Simulation summary

Formula, Symmetry, Functional, Unit cell volume (Z = 1) [Å³]
Li2CuN, P6/mmm, r2SCAN, 42.96